Calculated properties

## Sr3La2Te10 [I4/mmm, tetragonal]
r²SCAN, for the best-conducting or the mean polarisation results
lowest plasmon energy for the most conductive or the average polarisation: 2.39 eV

## K2TlGaO4 [I-4, tetragonal]
r²SCAN results
volume: 16.9 Å³ per atom